Computed values

Task: estimate the PBE+D3 result for anatase TiO2 (I41/amd) (remark: the highest polar mode's).
Answer: TO phonon at Γ 415 cm⁻¹

Task: estimate the MS2 result for cubic perovskite STO (remark: the highest polar mode's).
Answer: TO phonon at Γ 538 cm⁻¹